Simulation summary

formula & space group & theory & result \\
\hline
In$_{17}$Mo$_4$S$_{32}$ & Cmm2 & r²SCAN & cell volume V 2347 Å³; number of formula units Z 2 \\
CoIrGeSi & Pmn2$_1$ & LDA & cell volume V 106.3 Å³; number of formula units Z 2 \\
HfMoN & Pmn2$_1$ & PET-OMAD-S (machine-learned potential) & unit cell volume 79.21 Å³; number of atoms in the cell 6 \\
Hf$_6$MoSi & Pm-3 & PET-OMAD-S (machine-learned potential) & unit cell volume 155.3 Å³; number of atoms in the cell 8 \\
Ti$_4$C$_2$TeSe & P-6m2 & N12 & unit cell volume 108.0 Å³; number of formula units Z 1 \\
MgZn$_3$O$_4$ & R3m & r²SCAN & cell volume (hexagonal axes) 283.3 Å³; number of formula units Z 3; volume per atom 11.80 Å³ \\
AcCrRuO6 & C2 & r2SCAN+U & unit cell volume (Z = 2) 243.2 Å³ \\
ZrMoS$_4$ & P-6m2 & PBE+D3(BJ) & unit cell volume (6 atoms) 115.6 Å³ \\
SnPbSi$_6$ & P-42m & GFN1-xTB (tight binding) & cell volume 201.5 Å³; number of formula units Z 1 \\
Al4P3As & Amm2 & GGA-PBEsol & cell volume V 336.5 Å³; number of formula units Z 2 \\
Li$_2$TiO$_3$ & C2/m & HSE & volume of the unit cell 210.5 Å³; number of formula units Z 4 \\
CoFe2Se4 & C2/m & r²SCAN & cell volume V 273.0 Å³; number of formula units Z 2 \\